When holes in β-calcium metasilicate (P-1, #2) is calculated with HSE06 + SOC (remark: The holes are so heavy that they may hop rather than move in bands, which the calculation assumes), the Seebeck coefficient (1e+18 cm⁻³ doping, 600 K) is 790 μV/K, the Seebeck coefficient (1e+19 cm⁻³ doping, 600 K) is 592 μV/K, the Seebeck coefficient (1e+20 cm⁻³ doping, 600 K) is 394 μV/K and the Seebeck coefficient (1e+21 cm⁻³ doping, 600 K) is 197 μV/K. We ran HSE06 + SOC on electrons in the conduction band of monoclinic KZn(BH₄)Cl₂ (P2₁/m, #11) and found that its Seebeck coefficient (1e+18 cm⁻³ doping, 600 K) is -514 μV/K, its Seebeck coefficient (1e+19 cm⁻³ doping, 600 K) is -318 μV/K, its Seebeck coefficient (1e+20 cm⁻³ doping, 600 K) is -140 μV/K and its Seebeck coefficient (1e+21 cm⁻³ doping, 600 K) is -44 μV/K. When holes in ZnAlON (Pca2$_1$, #29) is calculated with r2SCAN + SOC, the Seebeck coefficient (1e+18 cm⁻³ doping, 600 K) is 750 μV/K, the Seebeck coefficient (1e+19 cm⁻³ doping, 600 K) is 552 μV/K, the Seebeck coefficient (1e+20 cm⁻³ doping, 600 K) is 354 μV/K and the Seebeck coefficient (1e+21 cm⁻³ doping, 600 K) is 161 μV/K. We ran HSE06 + SOC on electrons in Y2ZnTiO6 (P21/c) and found that its Seebeck coefficient (1e+18 cm⁻³ doping, 600 K) is -684 μV/K, its Seebeck coefficient (1e+19 cm⁻³ doping, 600 K) is -487 μV/K, its Seebeck coefficient (1e+20 cm⁻³ doping, 600 K) is -294 μV/K and its Seebeck coefficient (1e+21 cm⁻³ doping, 600 K) is -133 μV/K. When holes in Ba2SnS4 (P21/c) is calculated with HSE06 + SOC, the Seebeck coefficient (1e+18 cm⁻³ doping, 600 K) is 719 μV/K, the Seebeck coefficient (1e+19 cm⁻³ doping, 600 K) is 520 μV/K, the Seebeck coefficient (1e+20 cm⁻³ doping, 600 K) is 321 μV/K and the Seebeck coefficient (1e+21 cm⁻³ doping, 600 K) is 115 μV/K. We ran HSE06 + SOC on conduction-band electrons in marcasite-type ruthenium diantimonide and found that its Seebeck coefficient (1e+18 cm⁻³ doping, 600 K) is -327 μV/K, its Seebeck coefficient (1e+19 cm⁻³ doping, 600 K) is -399 μV/K, its Seebeck coefficient (1e+20 cm⁻³ doping, 600 K) is -214 μV/K and its Seebeck coefficient (1e+21 cm⁻³ doping, 600 K) is -72 μV/K. We ran HSE06 + SOC on holes in strontium orthogermanate (Sr$_2$GeO$_4$) (P2$_1$/c, #14) (remark: The holes are so heavy that they may hop rather than move in bands, which the calculation assumes) and found that its Seebeck coefficient (1e+18 cm⁻³ doping, 600 K) is 804 μV/K, its Seebeck coefficient (1e+19 cm⁻³ doping, 600 K) is 605 μV/K, its Seebeck coefficient (1e+20 cm⁻³ doping, 600 K) is 407 μV/K and its Seebeck coefficient (1e+21 cm⁻³ doping, 600 K) is 204 μV/K. We ran r2SCAN + SOC on holes in AgIn(SeO$_4$)$_2$ (C2/m, #12) (remark: The undoped crystal's own electrons and holes change the coefficient by 10 μV/K or more up to 10¹⁸ per cm³ at 900 K, and the second set's often at heavier doping and lower temperature too. Those values hang on the gap, and on giving electrons and holes the same relaxation time. r2SCAN usually makes a gap too narrow. HSE06 gives these bands a gap of 2.76 eV; The holes are so heavy that they may hop rather than move in bands, which the calculation assumes) and found that its Seebeck coefficient (1e+18 cm⁻³ doping, 600 K) is 794 μV/K, its Seebeck coefficient (1e+19 cm⁻³ doping, 600 K) is 596 μV/K, its Seebeck coefficient (1e+20 cm⁻³ doping, 600 K) is 397 μV/K and its Seebeck coefficient (1e+21 cm⁻³ doping, 600 K) is 195 μV/K. We ran r2SCAN + SOC on conduction-band electrons in InTeBr (P2$_1$/c, #14) and found that its Seebeck coefficient (1e+18 cm⁻³ doping, 600 K) is -608 μV/K, its Seebeck coefficient (1e+19 cm⁻³ doping, 600 K) is -410 μV/K, its Seebeck coefficient (1e+20 cm⁻³ doping, 600 K) is -218 μV/K and its Seebeck coefficient (1e+21 cm⁻³ doping, 600 K) is -71 μV/K. We ran HSE06 + SOC on conduction-band electrons in zinc tungstate (ZnWO$_4$) (P2$_1$/c, #14) and found that its Seebeck coefficient (1e+18 cm⁻³ doping, 600 K) is -592 μV/K, its Seebeck coefficient (1e+19 cm⁻³ doping, 600 K) is -394 μV/K, its Seebeck coefficient (1e+20 cm⁻³ doping, 600 K) is -203 μV/K and its Seebeck coefficient (1e+21 cm⁻³ doping, 600 K) is -46 μV/K. When conduction-band electrons in NiPdSi (P-62m, #189) is calculated with r2SCAN + SOC (remark: The undoped crystal's own electrons and holes change the coefficient by 10 μV/K or more up to 10²¹ per cm³ at 300 K, up to 10²¹ at 600 K and up to 10²¹ at 900 K, and the second set's often at heavier doping and lower temperature too. Those values, of which some even have their sign reversed, hang on the overlap, and on giving electrons and holes the same relaxation time), the Seebeck coefficient (1e+18 cm⁻³ doping, 600 K) is 18 μV/K, the Seebeck coefficient (1e+19 cm⁻³ doping, 600 K) is 18 μV/K, the Seebeck coefficient (1e+20 cm⁻³ doping, 600 K) is 18 μV/K and the Seebeck coefficient (1e+21 cm⁻³ doping, 600 K) is 18 μV/K. When electrons in Cu4Al (P213) is calculated with HSE06 + SOC, the Seebeck coefficient (1e+18 cm⁻³ doping, 600 K) is 3 μV/K, the Seebeck coefficient (1e+19 cm⁻³ doping, 600 K) is 3 μV/K, the Seebeck coefficient (1e+20 cm⁻³ doping, 600 K) is 2 μV/K and the Seebeck coefficient (1e+21 cm⁻³ doping, 600 K) is 2 μV/K.